Calculations on zinc-blende boron nitride with LAK yield a unit cell volume (8 atoms) of 47.68 Å³.

With SOGGA, we obtain for La2Ru3RhSi2P2 (C2) a unit cell volume of 332.3 Å³ and a number of atoms in the cell of 20.

Calculations on L21 ScPd2Al with r²SCAN yield a unit cell volume (Z = 4) of 255.2 Å³.

Calculations on Mg2PCl (P-6m2) with r²SCAN yield a unit cell volume of 89.94 Å³ and a number of formula units Z of 1.